compound	space group	functional	result
Zn5HgS6	C222	PET-MAD-S 1.6 (machine-learned potential)	conventional cell volume (24 atoms) 493.5 Å³
Nb6InSn	Pm-3	PET-MAD-S 1.6 (machine-learned potential)	conventional cell volume (Z = 1) 150.3 Å³